At the r2SCAN + SOC level, holes in ScSbO4 (Cmmm) shows a (S²σ/τ)_max at T = 300 K of 5.3 ×10¹⁰ W/(m K² s), a (S²σ/τ)_max at T = 600 K of 14 ×10¹⁰ W/(m K² s) and a (S²σ/τ)_max at T = 900 K of 26 ×10¹⁰ W/(m K² s).
According to HSE06 + SOC, positive charge carriers (holes) in Tl2TiO3 (Pnma) has a (S²σ/τ)_max at T = 300 K of 20 ×10¹⁰ W/(m K² s), a (S²σ/τ)_max at T = 600 K of 31 ×10¹⁰ W/(m K² s) and a (S²σ/τ)_max at T = 900 K of 34 ×10¹⁰ W/(m K² s).